compound & space group & method & result \\
\hline
Bi$_{32}$PbCa$_{15}$O$_{64}$ & No. 12 & r2SCAN+rVV10 & magnetic moment 0.00 μB/formula unit \\
CsSb$_{4}$O$_{6}$Cl & No. 191 & rev-vdW-DF2 & total spin moment 0.00 μB per formula unit \\